Calculations on MgO₂ in Pa-3 with r²SCAN (remark: The zero-point shift is larger than 1.5 eV, far beyond any that we have tested, so it's doubtful) yield a Fröhlich polaron binding energy E_p (hole) of 402 meV and an electron polaron binding energy (Fröhlich model) of 342 meV.